BaMnSb2 (space group I4/mmm) / r2SCAN+rVV10 (remark: has imaginary modes; may be too low, without LO-TO splitting) / frequency of the highest phonon mode 212 cm-1
Cs6CaS4 (space group P63mc) / r2SCAN+rVV10 / frequency of the highest phonon mode 289 cm-1 / zone-center wavenumber ν_LO of the highest longitudinal mode 289 cm-1 / first moment of the normalized phonon density of states 105 cm-1 / first-moment Debye temperature 202 K / maximum phonon gap 55 cm-1 / zero-point vibrational energy 19.6 meV/atom
langasite-type Ba3Zn3(TeO6)(PO4)2 / r²SCAN / frequency of the highest phonon mode 1108 cm-1 / zone-center wavenumber ν_LO of the highest longitudinal mode 1099 cm-1 / first moment of the normalized phonon density of states 388 cm-1 / first-moment Debye temperature 743 K / maximum phonon gap 209 cm-1 / zero-point vibrational energy 72.1 meV/atom
CaZrN2 (space group R-3m) / r²SCAN / frequency of the highest phonon mode 631 cm-1 / first moment of the normalized phonon density of states 335 cm-1 / first-moment Debye temperature 643 K / maximum phonon gap 0 cm-1 / zero-point vibrational energy 62.3 meV/atom / specific isochoric heat capacity c_v at T = 298 K 0.496 J/(g K)
K2LiInBi2 (space group Ibam) / r2SCAN+rVV10 / frequency of the highest phonon mode 286 cm-1 / first moment of the normalized phonon density of states 115 cm-1 / first-moment Debye temperature 221 K / maximum phonon gap 65 cm-1 / zero-point vibrational energy 21.4 meV/atom / specific isochoric heat capacity c_v at T = 298 K 0.234 J/(g K)
BaRuO4 (space group P2_1/c) / r²SCAN / frequency of the highest phonon mode 864 cm-1 / first moment of the normalized phonon density of states 306 cm-1 / first-moment Debye temperature 587 K / maximum phonon gap 411 cm-1 / zero-point vibrational energy 56.9 meV/atom / specific isochoric heat capacity c_v at T = 298 K 0.397 J/(g K)
LiTl2RhBr6 (space group P-3m1) / r2SCAN+rVV10 / frequency of the highest phonon mode 344 cm-1 / zone-center wavenumber ν_LO of the highest longitudinal mode 344 cm-1 / first moment of the normalized phonon density of states 117 cm-1 / first-moment Debye temperature 224 K / maximum phonon gap 38 cm-1 / zero-point vibrational energy 21.7 meV/atom
Rb2AgNbSe4 (space group Fddd) / r2SCAN+rVV10 / frequency of the highest phonon mode 326 cm-1 / zone-center wavenumber ν_LO of the highest longitudinal mode 325 cm-1 / first moment of the normalized phonon density of states 122 cm-1 / first-moment Debye temperature 234 K / maximum phonon gap 72 cm-1 / zero-point vibrational energy 22.7 meV/atom
Mg6ZnCoO8 (space group P4/mmm) / r2SCAN+U / frequency of the highest phonon mode 688 cm-1 / zone-center wavenumber ν_LO of the highest longitudinal mode 678 cm-1 / first moment of the normalized phonon density of states 370 cm-1 / first-moment Debye temperature 710 K / maximum phonon gap 0 cm-1 / zero-point vibrational energy 68.8 meV/atom
Cd3AsI2Br (space group Pm) / r2SCAN+rVV10 / frequency of the highest phonon mode 257 cm-1 / zone-center wavenumber ν_LO of the highest longitudinal mode 257 cm-1 / first moment of the normalized phonon density of states 98 cm-1 / first-moment Debye temperature 188 K / maximum phonon gap 37 cm-1 / zero-point vibrational energy 18.2 meV/atom
ZrF4 (space group P2_1/c) / r²SCAN / frequency of the highest phonon mode 665 cm-1 / zone-center wavenumber ν_LO of the highest longitudinal mode 665 cm-1 / first moment of the normalized phonon density of states 306 cm-1 / first-moment Debye temperature 587 K / maximum phonon gap 76 cm-1 / zero-point vibrational energy 56.9 meV/atom
CaY2Se4 (space group Imma) / r2SCAN+rVV10 / frequency of the highest phonon mode 264 cm-1 / zone-center wavenumber ν_LO of the highest longitudinal mode 264 cm-1 / first moment of the normalized phonon density of states 144 cm-1 / first-moment Debye temperature 277 K / maximum phonon gap 0 cm-1 / zero-point vibrational energy 26.8 meV/atom